{"compound": "Hf2Cr3Mn", "space_group": "R-3m", "method": "optPBE-vdW", "unit cell volume (hexagonal axes, 18 atoms) [Å³]": 263.5}
{"compound": "Na2CdH4", "space_group": "No. 70", "method": "r2SCAN", "unit cell volume [Å³]": 803.0, "number of formula units Z": 8}
{"compound": "CdZnS2", "space_group": "No. 46", "method": "PBE", "cell volume V [Å³]": 736.7, "number of atoms in the cell": 32}
{"compound": "InGa3TeSe3", "space_group": "No. 8", "method": "HSE06+D3", "cell volume V [Å³]": 447.3, "number of formula units Z": 2, "volume per atom [Å³]": 27.95}
{"compound": "MgBeGe2P4", "space_group": "No. 82", "method": "r2SCAN", "volume of the unit cell (Z = 2) [Å³]": 315.1}
{"compound": "Cr3Pt7", "space_group": "No. 12", "method": "PBEsol", "cell volume [Å³]": 285.8, "number of formula units Z": 2, "volume per atom [Å³]": 14.29}
{"compound": "La2Pd4Ga3Al3", "space_group": "No. 191", "method": "PBEsol", "cell volume V [Å³]": 216.6, "number of formula units Z": 1}
{"compound": "Ni2Pt2B", "space_group": "No. 194", "method": "r2SCAN", "unit cell volume (Z = 2) [Å³]": 117.3}
{"compound": "Mn3Ta2O8", "space_group": "No. 88", "method": "optB88-vdW", "unit-cell volume (Z = 8) [Å³]": 1249}
{"compound": "Zr3O", "space_group": "No. 150", "method": "r2SCAN", "volume of the unit cell (Z = 9) [Å³]": 649.1, "volume per atom [Å³]": 18.03}
{"compound": "Sr2BiSb2", "space_group": "No. 71", "method": "HSE06", "cell volume V [Å³]": 335.0, "number of formula units Z": 2}
{"compound": "SbGaNAs", "space_group": "No. 25", "method": "PBE", "unit cell volume [Å³]": 80.27, "number of formula units Z": 1}